Simulation summary

1. orthorhombic Rh$_2$WV$_5$ (Amm2): r²SCAN nearest neighbours (V–V) 2.56 Å, nearest neighbours (V–W) 2.57 Å, nearest neighbours (V–Rh) 2.58 Å
2. orthorhombic TiZrY (Pmmn): r²SCAN nearest neighbours (Zr–Ti) 2.94 Å, nearest neighbours (Y–Y) 3.23 Å
3. V11W2 (R-3m): r²SCAN nearest neighbours (V–V) 2.31 Å, nearest neighbours (V–W) 2.76 Å
4. SrMnCr2O8 (P-3m1): r²SCAN+U nearest neighbours (Cr–O) 1.62 Å, nearest neighbours (Mn–O) 2.10 Å, nearest neighbours (Sr–O) 2.61 Å
5. rhombohedral LiNaRbAs (R3m): r²SCAN+rVV10 nearest neighbours (Li–As) 2.73 Å, nearest neighbours (Na–As) 2.90 Å, nearest neighbours (Rb–Na) 3.37 Å
6. Ca2Rh3 (Immm): r²SCAN nearest neighbours (Rh–Rh) 2.45 Å, nearest neighbours (Ca–Rh) 3.02 Å
7. RbSrH₂F (P4/mmm, No. 123): r²SCAN nearest neighbours (Sr–F) 2.36 Å, nearest neighbours (Sr–H) 2.40 Å, nearest neighbours (Rb–H) 3.36 Å
8. TiCr3Ge2C2 (P3m1): r²SCAN nearest neighbours (Cr–C) 2.01 Å, nearest neighbours (Ti–C) 2.13 Å, nearest neighbours (Cr–Ge) 2.65 Å
9. NpZr3N6 (R-3): r²SCAN nearest neighbours (Np–N) 2.12 Å, nearest neighbours (Zr–N) 2.12 Å
10. tetragonal aluminum orthophosphate (I-4): r²SCAN nearest neighbours (P–O) 1.53 Å, nearest neighbours (Al–O) 1.74 Å
11. hexagonal Bi$_2$VZr$_6$ (P-62m): r²SCAN nearest neighbours (Zr–V) 2.69 Å, nearest neighbours (Zr–Bi) 3.07 Å
12. La4GeSi3 (Pmm2): r²SCAN nearest neighbours (Si–Si) 2.51 Å, nearest neighbours (Ge–Si) 2.57 Å, nearest neighbours (La–Ge) 3.16 Å, nearest neighbours (La–Si) 3.16 Å
13. wurtzite cadmium(II) sulfide (P6$_3$mc): r²SCAN+rVV10 nearest neighbours (Cd–S) 2.53 Å
14. tetragonal Ru$_2$Ta$_2$Y (I4/mmm): r²SCAN nearest neighbours (Ru–Ru) 2.55 Å, nearest neighbours (Ta–Ru) 2.57 Å, nearest neighbours (Y–Ru) 3.32 Å
15. orthorhombic ScCuSrS$_3$ (Cmcm): r²SCAN nearest neighbours (Cu–S) 2.29 Å, nearest neighbours (Sc–S) 2.61 Å, nearest neighbours (Sr–S) 2.96 Å
16. tetragonal Cu$_2$PtPd (P4/mmm): r²SCAN nearest neighbours (Pd–Cu) 2.58 Å, nearest neighbours (Pt–Cu) 2.59 Å
17. hexagonal Pd$_7$Mg$_{12}$Sr$_2$ (P-6): r²SCAN nearest neighbours (Mg–Pd) 2.60 Å, nearest neighbours (Sr–Pd) 3.34 Å
18. tetragonal Sn$_4$Au$_3$AgBa$_2$ (P-4m2): r²SCAN nearest neighbours (Au–Sn) 2.76 Å, nearest neighbours (Ag–Sn) 2.81 Å, nearest neighbours (Ba–Sn) 3.66 Å
19. NaBr11 (P-1): r²SCAN+rVV10 nearest neighbours (Br–Br) 2.38 Å, nearest neighbours (Na–Br) 2.89 Å
20. monoclinic CuBi$_5$S$_8$ (C2): r²SCAN nearest neighbours (Cu–S) 2.33 Å, nearest neighbours (Bi–S) 2.58 Å
21. orthorhombic SrNaRb$_2$Cl$_5$ (Cmc2$_1$): r²SCAN+rVV10 nearest neighbours (Na–Cl) 2.60 Å, nearest neighbours (Sr–Cl) 2.86 Å, nearest neighbours (Rb–Cl) 3.19 Å
22. orthorhombic Zn$_6$Au$_5$Ag (Immm): r²SCAN nearest neighbours (Au–Zn) 2.68 Å, nearest neighbours (Ag–Zn) 2.76 Å
23. orthorhombic rhodium monophosphide (Pnma): r²SCAN nearest neighbours (Rh–P) 2.32 Å
24. Na4PdGeO6 (C2): r²SCAN nearest neighbours (Ge–O) 1.94 Å, nearest neighbours (Pd–O) 2.04 Å, nearest neighbours (Na–O) 2.24 Å
25. cubic SnFeSr$_2$O$_6$ (Fm-3m): r²SCAN+U nearest neighbours (Fe–O) 1.93 Å, nearest neighbours (Sn–O) 2.03 Å, nearest neighbours (Sr–O) 2.80 Å
26. TiVC2 (R-3m): r²SCAN nearest neighbours (V–C) 2.09 Å, nearest neighbours (Ti–C) 2.14 Å
27. hexagonal AlIn$_3$Y$_5$ (P6$_3$/mcm): r²SCAN nearest neighbours (Y–Al) 3.03 Å, nearest neighbours (Y–In) 3.12 Å, nearest neighbours (Y–Y) 3.32 Å
28. triclinic C$_{15}$H$_{19}$ClN$_2$OS (P-1): r²SCAN+rVV10 nearest neighbours (C–Cl) 1.74 Å
29. tetragonal PuCs$_2$O$_5$ (P4/mmm): r²SCAN+rVV10 nearest neighbours (Pu–O) 1.87 Å, nearest neighbours (Cs–O) 3.20 Å
30. triclinic C$_{18}$H$_{20}$CuN$_2$O$_{10}$S$_2$ (P-1): r²SCAN+rVV10 nearest neighbours (H–O) 1.05 Å, nearest neighbours (H–C) 1.08 Å, nearest neighbours (C–O) 1.22 Å, nearest neighbours (N–C) 1.33 Å, nearest neighbours (C–C) 1.38 Å, nearest neighbours (O–S) 1.53 Å
31. Ag5IO6 (R-3c): r²SCAN nearest neighbours (I–O) 1.91 Å, nearest neighbours (Ag–O) 2.20 Å
32. tetragonal PaCs$_2$I$_5$F (I4mm): r²SCAN+rVV10 nearest neighbours (Pa–F) 2.06 Å, nearest neighbours (Pa–I) 3.01 Å, nearest neighbours (Cs–I) 4.09 Å